DFT results

At the rev-vdW-DF2 level, VTe3 (P21/m) shows a total magnetic moment per atom of 0.12 Bohr magnetons per atom.

At the r²SCAN level, Hf3Ru2 (I4/mmm) shows a total magnetic moment per atom of 0.00 Bohr magnetons per atom.

At the r²SCAN+rVV10 level, NaCl-type americium antimonide shows a total magnetic moment per atom of 0.00 Bohr magnetons per atom.

According to HSEsol, Sr3Ga2O6 (R3) has a total magnetic moment per atom of 0.00 Bohr magnetons per atom.

According to r²SCAN, Zr5CuPb3 (P63/mcm) has a total magnetic moment per atom of 0.00 Bohr magnetons per atom.

At the r²SCAN+rVV10 level, TlInPaCl6 (P-31c) shows a total magnetic moment per atom of 0.11 Bohr magnetons per atom.

At the r²SCAN level, Hf5Pb3 (P63/mcm) shows a total magnetic moment per atom of 0.00 Bohr magnetons per atom.

According to r²SCAN+U, Sr2BiPuO6 (C2/m) has a total magnetic moment per atom of 0.00 Bohr magnetons per atom.

According to BEEF-vdW, MgHf2Ni9 (P4/mmm) (+1.6% equibiaxial strain in (001)) has a total magnetic moment per atom of 0.07 Bohr magnetons per atom.

At the BEEF-vdW level, filled skutterudite CeFe4P12 (Im-3) shows a total magnetic moment per atom of 0.00 Bohr magnetons per atom.

According to r²SCAN, LaPd2 (Pnma) has a total magnetic moment per atom of 0.00 Bohr magnetons per atom.

According to r²SCAN, Sr2CaSn2 (P4/mbm) has a total magnetic moment per atom of 0.11 Bohr magnetons per atom.

At the r²SCAN level, SrCa3Al3Si5 (P3m1) shows a total magnetic moment per atom of 0.00 Bohr magnetons per atom.

At the r²SCAN level, NbFeRhZn (F-43m) shows a total magnetic moment per atom of 0.00 Bohr magnetons per atom.

At the GGA-PBEsol level, B20 manganese monosilicide shows a total magnetic moment per atom of 0.46 Bohr magnetons per atom. Measurements on it find a saturation moment per atom of 0.2 μB (below Curie temperature).

According to r²SCAN+SOC, manganese diantimonide (MnSb2) (I4/mcm) has a total magnetic moment per atom of 1.15 Bohr magnetons per atom.

According to r²SCAN+rVV10, Se7S2 (C2) has a total magnetic moment per atom of 0.00 Bohr magnetons per atom.

At the r²SCAN level, EuHg3 (P63/mmc) shows a total magnetic moment per atom of 0.00 Bohr magnetons per atom.

At the r²SCAN level, Li4GdOsO6 (C2) shows a total magnetic moment per atom of 0.00 Bohr magnetons per atom.

At the r²SCAN+U level, K3NpTi2O8 (P-3m1) shows a total magnetic moment per atom of 0.14 Bohr magnetons per atom.

According to r²SCAN+U, LaPuO5 (C2/c) has a total magnetic moment per atom of 0.00 Bohr magnetons per atom.

According to r²SCAN, YVCo3 (P-6m2) (remark: the magnetic order is undecided) has a total magnetic moment per atom of 0.00 Bohr magnetons per atom.

At the r²SCAN level, dicalcium ruthenate (Ca2RuO4) (P21/c) shows a total magnetic moment per atom of 0.29 Bohr magnetons per atom.

At the r²SCAN+D4 level, ScSbS3 (P21/m) shows a total magnetic moment per atom of 0.00 Bohr magnetons per atom.